Crystal & Space group & Theory & Remark & Total magnetic moment [μB per formula unit] \\
\hline
CoGe & R-3m & PBEsol & - & 0.16 \\
orthorhombic KTe₃ (potassium telluride) & Amm2 & r2SCAN+rVV10 & - & 0.00 \\
triclinic Pb₂P₂O₇ & P1̄ & HSE06 & - & 0.00 \\
trigonal BaSi₈ (barium silicide) & P3̄m1 & r²SCAN & - & 0.00 \\
trigonal Ag₃Zr₂O₆ (silver zirconium oxide) & P3̄1m & r²SCAN & - & 0.00 \\
orthorhombic Mn-Fe-Ni compound MnFe₂Ni₃ & Amm2 & HSE06 & another spin order may be lower & 11.76 \\
ZrRhCo4 & F-43m & r2SCAN+rVV10 & - & 7.10 \\
monoclinic GeO₂ & C2/m & r²SCAN & - & 0.00 \\